DFT results

Within r²SCAN, Li5 O11 [Imm2] is found to have a density ρ of 2.30 g/cm^3, an E_hull (compound itself excluded from the hull) of 97 meV atom⁻¹, a cohesion energy of 3.31 eV per atom and a DOS(EF) of 0.38 per eV per atom.

Ba2 Cu1 O6 Os1 [I4/mmm] was studied in r²SCAN, where its density ρ equals 7.78 g/cm^3, its E_hull (compound itself excluded from the hull) equals 12 meV atom⁻¹, its cohesion energy equals 5.26 eV per atom and its DOS(EF) equals 0.60 per eV per atom.

Rb2NiPdF6 [R3m] was studied in r2SCAN+U, where its density ρ equals 4.75 g/cm^3 and its E_hull (compound itself excluded from the hull) equals 19 meV atom⁻¹.

Tl2SnCl6 [Fm-3m] was studied in r2SCAN+rVV10, where its density ρ equals 5.11 g/cm^3, its E_hull (compound itself excluded from the hull) equals -81 meV atom⁻¹ and its cohesion energy equals 3.09 eV per atom.

C1 Sb1 Sc3 [Pm-3m] was studied in r²SCAN, where its density ρ equals 4.85 g/cm^3, its cohesion energy equals 5.34 eV per atom and its DOS(EF) equals 0.59 per eV per atom.

Within r2SCAN+rVV10, covellite CuS is found to have a density ρ of 4.80 g/cm^3, an E_hull (compound itself excluded from the hull) of 8 meV atom⁻¹, a cohesion energy of 3.89 eV per atom and a DOS(EF) of 0.27 per eV per atom. In the lab, it shows a density of 4.68 g/cm³ (covellite, specific gravity) and a cohesive energy of 668 kJ/mol (heats of formation).

Ba1 Mg1 O6 Ti2 [R3] was studied in r²SCAN, where its density ρ equals 4.90 g/cm^3 and its cohesion energy equals 6.21 eV per atom.

Within r²SCAN, Sm4Sc22Au7 [R-3] is found to have a density ρ of 6.38 g/cm^3, an E_hull (compound itself excluded from the hull) of 54 meV atom⁻¹ and a DOS(EF) of 0.74 per eV per atom.

Within r²SCAN, KCoFeSe2 [I-4m2] is found to have a density ρ of 4.95 g/cm^3, an E_hull (compound itself excluded from the hull) of 95 meV atom⁻¹, a cohesion energy of 3.71 eV per atom and a DOS(EF) of 0.36 per eV per atom.

C1 Cr3 Ge1 [Cmcm] (no spin) was studied in r²SCAN, where its density ρ equals 7.26 g/cm^3, its cohesion energy equals 4.28 eV per atom and its DOS(EF) equals 1.206 per eV per atom.

Within r2SCAN+U, Co1 F6 Ru1 [P-1] is found to have a density ρ of 4.54 g/cm^3 and an E_hull (compound itself excluded from the hull) of -36 meV atom⁻¹.

Within r²SCAN, Na2Rh3Se6 [C2/m] is found to have a density ρ of 5.72 g/cm^3, a cohesion energy of 3.77 eV per atom and a DOS(EF) of 0.86 per eV per atom.

delafossite AgFeO2 [R-3m] was studied in r2SCAN+U, where its density ρ equals 6.51 g/cm^3 and its E_hull (compound itself excluded from the hull) equals -30 meV atom⁻¹. Experimentally, AgFeO2 (R-3m) has a density of 6.39 g/cm³ (delafossite, single crystal, Berman balance in toluene).

TiWTaAl [F-43m] was studied in GGA-PBEsol, where its density ρ equals 11.43 g/cm^3, its mean NN distance equals 2.748 angstrom, its unit-cell parameter a equals 6.346 angstrom and its ⟨dNN⟩ (Ta site, 8-fold coordination) equals 2.748 angstrom.

Within r2SCAN+U, FeAsO4 [Cc] is found to have a density ρ of 2.99 g/cm^3 and an E_hull (compound itself excluded from the hull) of 47 meV atom⁻¹. In experiments on FeAsO4 (monoclinic, P21/c), the density is 4.32 g/cm³ (single crystal, specific gravity).

B2 Eu3 O6 [R-3] was studied in r²SCAN, where its density ρ equals 6.30 g/cm^3, its E_hull (compound itself excluded from the hull) equals 65 meV atom⁻¹, its cohesion energy equals 6.25 eV per atom and its DOS(EF) equals 0.19 per eV per atom. As measured, B2 Eu3 O6 (rhombohedral, R-3c) has a density of 6.31 g/cm³ (single crystal).